crystal  symmetry  system  theory  energy of substitution [eV]
SrGa$_{2}$Al  Pnma  silicon at the aluminum position (SiAl), 1 in 8  HSE06  0.43